First-principles data

Formula & Symmetry & Functional & Calculated band gap [eV] \\
\hline
BiGaO$_4$ & Cmmm & HSE & 1.09 \\